Calculated properties

## Mn-Pd-Au compound MnPd$_{4}$Au$_{3}$ (space group I4/mmm, No. 139)
r2SCAN with spin–orbit coupling results
magnetic anisotropy constant: -0.23 MJ/m³
spin magnetisation: 0.44 T

## LiFeAs$_{2}$O$_{7}$ (space group C2, No. 5)
r2SCAN with spin–orbit coupling results
magnetic anisotropy constant: 0.057 MJ/m³
magnetic anisotropy energy: 0.046 meV per magnetic atom

## MnPO$_{4}$ (manganese(III) orthophosphate) (space group C2/c, No. 15)
r2SCAN with spin–orbit coupling results
magnetic anisotropy constant: 1.36 MJ/m³
magnetic anisotropy energy: 0.56 meV per magnetic atom
magnetic anisotropy field: 4.9 T
magnetic hardness parameter: 1.86
bound on the energy product: 99 kJ/m³
spin magnetisation: 0.70 T

## Ba$_{2}$NiCuAs$_{2}$ (barium nickel copper arsenide) (space group P$\bar{6}$m2, No. 187)
r2SCAN with spin–orbit coupling results
magnetic anisotropy constant: 0.051 MJ/m³
magnetic anisotropy energy: 0.046 meV per magnetic atom

## V3Rh3Ir2 (space group Immm)
r2SCAN with spin–orbit coupling results
magnetic anisotropy constant: 0.77 MJ/m³
magnetic anisotropy energy: 0.53 meV per magnetic atom
spin magnetisation: 0.20 T

## Zr2CrAl3 (space group P63/mmc)
r2SCAN with spin–orbit coupling results
magnetic anisotropy constant: 0.45 MJ/m³
magnetic anisotropy energy: 0.30 meV per magnetic atom
magnetic anisotropy field: 4.4 T
magnetic hardness parameter: 2.89
bound on the energy product: 14 kJ/m³
spin magnetisation: 0.26 T

## BaMn$_{2}$As$_{2}$ (barium manganese arsenide) (space group I4/mmm, No. 139)
r2SCAN with spin–orbit coupling results
magnetic anisotropy constant: 0.44 MJ/m³
magnetic anisotropy energy: 0.16 meV per magnetic atom

## Cr$_{2}$Pt$_{8}$P (chromium platinum phosphide) (space group P4/mmm, No. 123)
r2SCAN with spin–orbit coupling results
magnetic anisotropy constant: -1.53 MJ/m³
magnetic anisotropy energy: -0.78 meV per magnetic atom
spin magnetisation: 0.44 T